Calculated properties

Calculations on tetragonal Mg<sub>14</sub>ScY (space group No. 123) with DFT (r2SCAN) yield an energy above hull of 16 meV/atom, a cohesive energy of 2.02 eV/atom, a states at Fermi level of 0.53 per eV per atom, an unenhanced Sommerfeld coefficient of 20.0 mJ/(mol K²) and a density of 2.12 g/cm³. With DFT (r2SCAN), we obtain for orthorhombic MnVTa (space group No. 63) an energy above hull of 84 meV/atom, a cohesive energy of 5.38 eV/atom, a states at Fermi level of 0.49 per eV per atom, an unenhanced Sommerfeld coefficient of 3.45 mJ/(mol K²), a density of 11.47 g/cm³ and a formation energy with spin-orbit coupling of -0.101 eV/atom.